- TaNbVMo (Imm2): DFT-r2SCAN ΔE_f -0.07 eV/atom
- Ti2Mo3 (R-3m): DFT-HSE06 ΔE_f -0.11 eV/atom
- Mg2NbIr5B2 (P4/mbm): DFT-r2SCAN ΔE_f -0.54 eV/atom
- Cu2Al2TeS3 (C2): DFT-r2SCAN ΔE_f -0.79 eV/atom
- Rb2ZrCl2Br4 (C2/m): DFT-r2SCAN ΔE_f -2.08 eV/atom
- Os2O5 (C2/m): DFT (LDA) (remark: doubtful: it includes the strain energy of another functional's geometry) ΔE_f -1.17 eV/atom
- TiTaO3 (P1): r2SCAN+U ΔE_f -2.90 eV/atom
- Cs2SrPuCl6 (Pmmn): r2SCAN+U ΔE_f -2.44 eV/atom
- Ba5(BO3)3F (Pnma): rVV10 ΔE_f -3.08 eV/atom
- V7O13 (P-1): DFT-r2SCAN ΔE_f -2.66 eV/atom [experimental value: formation enthalpy -4811.5 kJ/mol (298 K)]
- triclinic CuWO4 (P-1): HSE06+D3 ΔE_f -1.60 eV/atom [experimental value: formation enthalpy -1105 kJ/mol (298 K)]
- Ti2TaCu3 (P2/m): DFT-r2SCAN ΔE_f 0.01 eV/atom
- Ti6TlSb (Amm2): DFT-r2SCAN ΔE_f -0.24 eV/atom
- KCaErCl6 (P-31c): r2SCAN+rVV10 ΔE_f -2.66 eV/atom
- MgPdGa (Pnma): DFT-r2SCAN ΔE_f -0.59 eV/atom
- Ti3AlO (Cmcm): DFT-r2SCAN ΔE_f -1.39 eV/atom
- Ba2V2OSe2F2 (I4/mmm): DFT-r2SCAN ΔE_f -2.66 eV/atom
- PaRuPH (P4/nmm): DFT-r2SCAN ΔE_f -0.91 eV/atom
- KTa8B2Te8 (Cm): DFT-r2SCAN ΔE_f -0.61 eV/atom
- SrPbWMoO8 (I-4): DFT (LDA) (remark: doubtful: it includes the strain energy of another functional's geometry) ΔE_f -2.55 eV/atom
- Rb3K4AgF8 (C2/m): DFT-r2SCAN ΔE_f -2.66 eV/atom
- PdSe6Cl2 (P21/c): r2SCAN+rVV10 ΔE_f -0.27 eV/atom
- NiAgIn (Imma): DFT-r2SCAN ΔE_f 0.01 eV/atom
- TiVB2 (Amm2), 1/1 superlattice: PET-OMAD-S (machine-learned potential) ΔE_f -0.90 eV/atom
- Gd2Ni2O5 (R32): r2SCAN+U ΔE_f -2.56 eV/atom
- Cu2SiO4 (Fddd): r2SCAN+U ΔE_f -1.73 eV/atom
- Rb2AgSrI5 (Cmc21): r2SCAN+rVV10 ΔE_f -1.49 eV/atom
- Sr2NpTiO6 (C2/m): DFT-r2SCAN ΔE_f -3.40 eV/atom
- Fe2Pt3Ni7 (C2/m): DFT-PBEsol ΔE_f -0.12 eV/atom
- Li2Sr2Si5O13 (P-1): DFT-r2SCAN ΔE_f -3.03 eV/atom
- perovskite-type TmRh3B: DFT-r2SCAN ΔE_f -0.89 eV/atom
- ZnSnN2 (Pmc21): r2SCAN+rVV10 ΔE_f -0.15 eV/atom